Simulation summary

- Hf3Ru2Fe [P4/mmm]: MACE-MPA-0 (machine-learned potential) cell volume 99.20 Å³, number of atoms in the cell 6
- YOI [R-3m]: r2SCAN+rVV10 cell volume (hexagonal axes) 422.1 Å³, number of atoms in the cell 18
- orthorhombic ordered PbTe0.5S0.5 [Pmmm]: PET-OMat-S (machine-learned potential) cell volume (12 atoms) 375.2 Å³
- Ba2ZnMoO6 [Fm-3m]: HSE12s cell volume (40 atoms) 525.3 Å³, volume per atom 13.13 Å³
- GaAsO4 [C2221]: MACE-MPA-0 (machine-learned potential) cell volume (24 atoms) 409.0 Å³
- triclinic BeHgZn2Te2Se2 [P1]: r²SCAN cell volume 203.6 Å³, number of formula units Z 1
- NbAu2 [Immm]: HSE06 cell volume (Z = 2) 102.6 Å³
- FeCrO4(OH) [P-1]: r²SCAN cell volume (16 atoms) 184.5 Å³, volume per atom 11.53 Å³
- CaMgS2 [R-3m]: r²SCAN cell volume (hexagonal axes, 12 atoms) 242.9 Å³, volume per atom 20.24 Å³
- SnPtS3Te [P3m1]: rev-vdW-DF2 cell volume (Z = 1) 137.5 Å³
- monoclinic Bi2Sb2Se3Te3 [Cm]: PBE+D3(BJ) cell volume 595.4 Å³, number of atoms in the cell 20
- orthorhombic NbRuPdCu [Pmmm]: LDA cell volume 54.76 Å³, number of formula units Z 1
- tetragonal V2N [I41/amd]: PET-OMat-S (machine-learned potential) cell volume 131.2 Å³, number of formula units Z 4
- orthorhombic BeSiN2 [Pmn21]: PBEsol cell volume (Z = 2) 67.71 Å³, volume per atom 8.463 Å³
- cubic Sn3PbSe4 [Pm-3m]: r²SCAN cell volume 222.2 Å³, number of atoms in the cell 8, volume per atom 27.78 Å³
- MgZr2Ir3 [P4/mmm]: PET-OMAD-S (machine-learned potential) cell volume (6 atoms) 99.95 Å³
- orthorhombic Ti3TaNb2W3Al3 [Imm2]: SevenNet-0 (machine-learned potential) cell volume (24 atoms) 396.3 Å³
- monoclinic Ba2Cu3O6 [P2/m]: r²SCAN cell volume 691.2 Å³, number of formula units Z 4
- La5AgSi2 [I4/mcm]: r²SCAN cell volume 956.5 Å³, number of formula units Z 4
- tetragonal Ag8Ga [I4/mmm]: HSEsol cell volume 300.7 Å³, number of formula units Z 2
- hexagonal MnPtSi [P-62m]: r²SCAN cell volume 130.4 Å³, number of atoms in the cell 9
- cubic NbB12 [Fm-3m]: r²SCAN cell volume 395.2 Å³, number of atoms in the cell 52
- CsRb3Mg4P4 [I4mm]: r²SCAN cell volume 657.4 Å³, number of atoms in the cell 24
- Ag2HgI4 [I-4]: HSE06+D3 cell volume 489.0 Å³, number of formula units Z 2
- Pb7CuTi8O24 [P4mm]: r²SCAN cell volume (40 atoms) 532.0 Å³
- orthorhombic KNbN2 [Pbca]: r²SCAN cell volume 1164 Å³, number of formula units Z 16
- β-GaN: LDA cell volume 92.04 Å³, number of atoms in the cell 8, volume per atom 11.50 Å³
- trigonal ordered ZnS0.5Se0.5 [P3m1]: PBEsol+D3 cell volume (8 atoms) 166.1 Å³, volume per atom 20.76 Å³
- tetragonal Li3Cu4Te4 [P4mm]: r²SCAN cell volume 223.6 Å³, number of formula units Z 1, volume per atom 20.33 Å³
- rhombohedral HfZr7V6Fe6W4 [R3m]: r²SCAN cell volume (hexagonal axes) 1176 Å³, number of formula units Z 3, volume per atom 16.34 Å³
- Li9Mn2P4Cl [I4/m]: r2SCAN+rVV10 cell volume (32 atoms) 498.6 Å³
- Al8SbAs5Bi2 [I-42m]: PET-OMAD-S (machine-learned potential) cell volume 820.7 Å³, number of formula units Z 2, volume per atom 25.65 Å³